formula & symmetry & case & measured & functional & result \\
\hline
Rb4PuO5 & I4/m & - & - & DFT (r2SCAN) & formation energy relative to the convex hull 2 meV per atom; cohesive energy per atom 4.18 eV per atom; calculated density 4.74 g/cc \\
Cu on F-terminated diamond(110) & - & - & - & DFT (r2SCAN) & interfacial energy -2.94 J m-2 \\
Bi2 Cs1 O1 Ti2 & P4/mmm, #123 & - & - & r²SCAN+rVV10 & calculated density 7.08 g/cc; energy above the convex hull of competing phases -14 meV per atom; cohesive energy per atom 4.36 eV per atom; DOS at the Fermi level 0.32 per eV per atom \\
Ag3 Al4 In1 La2 & P-4m2, #115 & - & - & DFT (r2SCAN) & stiffness coefficient c11 142 GPa; stiffness coefficient c12 32.7 GPa; stiffness coefficient c13 62.5 GPa; stiffness coefficient c33 115 GPa; stiffness coefficient c44 50.6 GPa; stiffness coefficient c66 36.3 GPa \\
CaGeSe2 & Pm & holes & - & HSE06 + SOC & thermoelectric power at 300 K and a carrier density of 1e+18 cm⁻³ 345 uV/K; thermoelectric power at 300 K and a carrier density of 1e+19 cm⁻³ 175 uV/K; thermoelectric power at 300 K and a carrier density of 1e+20 cm⁻³ 91 uV/K; thermoelectric power at 300 K and a carrier density of 1e+21 cm⁻³ 34 uV/K \\
Ti3Pd5/H-terminated diamond(100) interface & - & - & - & DFT (r2SCAN) & interfacial energy 1.53 J m-2 \\
Au1 Ca3 Ni8 & R3m, #160 & - & - & DFT (r2SCAN) & V/N 14 A^3/atom \\
IrBe2 & Cmcm & - & - & r²SCAN+rVV10 & magnetization M 0.0 μB per atom \\
Ag1 S2 Tm1 & R-3m, #166 & - & - & PET-OMat-S (machine-learned potential) & V/N 21 A^3/atom \\
Br6 Na1 Rb1 Zn2 & C2/c, #15 & - & - & r²SCAN+rVV10 & V/N 35 A^3/atom \\
Ba2 Bi1 O4 & I4/mmm, #139 & - & - & DFT (r2SCAN) & partial DOS of Ba 5d states at EF per eV and Ba atom 0.014; partial DOS of Bi 6s states at EF per eV and Bi atom 0.19; partial DOS of Bi 6p states at EF per eV and Bi atom 0.042; partial DOS of O 2p states at EF per eV and O atom 0.11 \\
Ag1 Cr1 O4 Pd1 & Imma, #74 & evaluated at temperature T = 300 K & - & r²SCAN+U & a-axis lattice thermal conductivity 6.6 W/(m K); κL,b 7.4 W/(m K); κL,c 5.8 W/(m K) \\
Br6 Na1 Rb2 Sc1 & Fm-3m, #225 & - & - & r²SCAN + SOC & valence-band spin-orbit splitting ΔSO 0.26 eV; spin-splitting energy ΔE (VB) 0.00 meV; coefficient α of the SOC-induced valence-band spin splitting 0.00 eV Å; conduction-band spin-orbit splitting ΔSO 0.028 eV; SOC-induced conduction-band spin splitting 0.00 meV \\
ZrPtCu & I4mm & - & - & DFT (r2SCAN) & average net Bader charge per Zr atom 1.76 e; average net Bader charge per Pt atom -1.43 e; average net Bader charge per Cu atom -0.32 e \\
ordered AlAs0.5P0.5 & I-42d, #122 & - & - & DFT (r2SCAN) & Δa/a0 in percent at a ΔV/V0 of 1% 0.34; axial strain εc (%) at a volume strain of 1% 0.33 \\
δ-TaN & - & - & - & optB88-vdW & second-order elastic constant C44 54.71 GPa; isotropic Poisson ratio (VRH) 0.345; longitudinal acoustic velocity (polycrystalline average) 5.637 km s⁻¹; transverse sound velocity vt of the polycrystalline aggregate 2.743 km s⁻¹; ΘD (elastic) 417.0 K \\
In2S3 & I41/amd & - & band gap = 2.0 eV (β) & hybrid DFT (HSE06) & calculated electronic band gap Eg with SOC included 1.87 eV \\
P3121 barium zincate (01-12)/F-43m indium arsenide (100) stack & - & - & - & r²SCAN+rVV10 with HSE06 band edges & barrier height for holes going from BaZnO2 to InAs -2.01 eV; barrier height for electrons going from InAs to BaZnO2 1.68 eV \\
Au1 La2 Si1 & Amm2, #38 & - & - & r²SCAN+SOC & V/N 27 A^3/atom \\
TaW3Se8 & Pmm2 & -1.6% biaxial strain in the (010) plane & - & rev-vdW-DF2 & strain energy 7.502 meV per atom; mean in-plane stress σ∥ (positive = tensile) -3.664 GPa \\
Cr1 Mg1 Se2 & P4/mmm, #123 & - & - & DFT (r2SCAN) & ωp 3.43 eV; r.m.s. Fermi speed 6.68 ×10⁵ m/s; figure of merit ρ0λ 28.2 ×10⁻¹⁶ Ω m²; minimum unscreened plasma frequency 3.43 eV; ħω_p (max) 3.44 eV; ρλ along the most favorable axis 28.2 ×10⁻¹⁶ Ω m² \\
Hf2Ni3AuAl2 & P3m1 & - & - & DFT (r2SCAN) & G 85.5 GPa; tensile modulus 219 GPa; ν 0.28; calculated density 10.7 g/cc; bulk modulus 167 GPa; universal anisotropy 0.06 \\
Ir2TaGa & P4/mmm & - & - & DFT (r2SCAN) & incompressibility 274 GPa \\
ScSb3Ga4O12 & P2 & - & - & hybrid DFT (HSE06) & calculated density 5.594 g/cc; average nearest-neighbor distance 1.888 Å; a-axis lattice constant 4.961 Å; b lattice parameter 9.985 Å; lattice parameter c 5.283 Å; β (conventional cell) 92.17 ° \\
CaSbO(AsO4) & P212121 & 121Sb Mössbauer spectrum & - & DFT (r2SCAN) & chemical isomer shift of antimony with respect to InSb -5.05 mm/s; signed quadrupole coupling constant (QCC) of Sb 23.85 mm/s; EFG Vzz (Sb) -54.4 ×10²¹ V/m²; (Vxx − Vyy)/Vzz at the Sb site 0.24 \\
Mg1 Te3 Zn2 & Cc, #9 & - & - & DFT (r2SCAN) & hole polaron coupling constant α 0.68; electron Fröhlich coupling constant 0.34 \\
Au1 Pu1 Rb1 S3 & Cmcm, #63 & - & - & hybrid DFT (HSE06) & calculated band gap 1.4 eV \\
Ga5 Lu3 O12 & Ia-3d, #230 & Cl incorporated on the O sublattice (Cl_O), at the chemical potential limit most favorable to the defect & - & r²SCAN with HSE06 band edges & formation energy with the Fermi level at midgap 1.54 eV \\
Ba4 Hf7 O24 Pt1 Ra4 & P-3m1, #164 & - & - & r²SCAN+rVV10 & heat of formation -3.4 eV per atom \\
Se3 Sn1 U1 & P21/m, #11 & - & - & r²SCAN+rVV10 shifted to the HSE06 gap & refractive index in the long-wavelength limit 3.47; optical permittivity ε_opt 12.0; refractive index at 589 nm 3.66; optical birefringence (λ → ∞) 0.390; birefringence Δn at 589 nm 0.499; direct optical absorption onset E_onset at 1 μm⁻¹ 1.18 eV \\
SnSO4 & P-1 & - & - & r²SCAN+rVV10 & magnetization M 0.0 μB per atom \\
Al1 Fe14 Si1 & P4/mmm, #123 & - & - & DFT (r2SCAN) & partial DOS of Fe 3d states at EF per eV and Fe atom 0.49; partial DOS of Al 3p states at EF per eV and Al atom 0.22; partial DOS of Si 3p states at EF per eV and Si atom 0.24 \\